compound	symmetry	theory	remark	result
ordered Hg0.75Cd0.25Te	P-43m	r2SCAN+rVV10	-	cell volume (8 atoms) 277.8 Å³
Hg4ZnSe2Te3	Imm2	PET-OMat-S (machine-learned potential)	-	unit-cell volume 656.7 Å³; number of formula units Z 2
BiSb2Te4	R-3m	r2SCAN+D3(BJ)	-	volume of the unit cell (hexagonal axes, 21 atoms) 688.5 Å³
Pb2BiTaO6	Amm2	MACE-MPA-0 (machine-learned potential)	-	cell volume V 351.4 Å³; number of formula units Z 2
HfW	Fd-3m	HISS	-	conventional cell volume 291.9 Å³; number of atoms in the cell 16; volume per atom 18.24 Å³
AuSbS2	P3m1	PBEsol	-	conventional cell volume (Z = 1) 100.7 Å³
BeHg4Te5	I-4	PBEsol	-	conventional cell volume 630.6 Å³; number of atoms in the cell 20
TiAs	P63/mmc	PET-OMat-S (machine-learned potential)	-	cell volume 139.6 Å³; number of atoms in the cell 8
Cu2SiSe3	Imm2	LDA	-	unit cell volume (Z = 2) 245.0 Å³; volume per atom 20.42 Å³
Zr4PdPtNi2Si4	Pm	MACE-MPA-0 (machine-learned potential)	-	unit cell volume (12 atoms) 212.4 Å³
CaCoOS	Cmc21	HSE06	-	cell volume V 274.3 Å³; number of formula units Z 4
CdAl4P4Se	R3m	r²SCAN	-	unit-cell volume (hexagonal axes, 30 atoms) 654.9 Å³; volume per atom 21.83 Å³
KGeF2I	P21/m	SevenNet-0+D3(BJ) (machine-learned potential)	doubtful: it relaxed to a cell whose proportions differ from the given one's by over 8%	unit cell volume 264.4 Å³; number of formula units Z 2
IrCuSn4	I4/mcm	r²SCAN	-	unit cell volume 489.4 Å³; number of formula units Z 4
epsilon-dititanium nitride	P42/mnm	GFN1-xTB (tight binding)	-	volume of the conventional unit cell 73.87 Å³; number of formula units Z 2
ordered Zr0.75Ti0.25N	Pm-3m	PBEsol	-	cell volume 90.21 Å³; number of atoms in the cell 8
Cs2LiAlAs2	Cmce	r2SCAN+rVV10	-	unit-cell volume 1353 Å³; number of formula units Z 8
Co2Cu2In2BiSb	Pm	LDA	-	conventional cell volume (8 atoms) 131.3 Å³; volume per atom 16.41 Å³
HfNb2Ga3	P2/m	PBEsol	-	volume of the conventional unit cell (6 atoms) 99.28 Å³; volume per atom 16.55 Å³
Si2CN4	Aea2	PBEsol	-	volume of the conventional unit cell (28 atoms) 373.9 Å³
Hf2TiVMo8	P-4m2	PET-OMat-S (machine-learned potential)	-	volume of the unit cell (12 atoms) 208.1 Å³
PrCuAl3	I4mm	PET-OMat-S (machine-learned potential)	-	unit cell volume (Z = 2) 193.2 Å³; volume per atom 19.32 Å³
Zr3Pd5	P4/mmm	PBEsol	-	volume of the conventional unit cell 137.0 Å³; number of atoms in the cell 8
Y2PdN	Cmcm	LDA	-	volume of the conventional unit cell (16 atoms) 276.2 Å³; volume per atom 17.26 Å³